Simulation summary

r2SCAN gives MoReS3Se (P3m1, trigonal) (remark: another spin order may be lower) a net moment of 0.66 μB/formula unit.